FeRh4ZnPb2 (space group P4/mmm) / rVV10 (remark: another spin order may be lower) / magnetic moment 3.96 μB/formula unit
orthorhombic SiVP₃ (space group Pnma) / PBE (remark: another spin order may be lower) / magnetic moment 2.0 μB per formula unit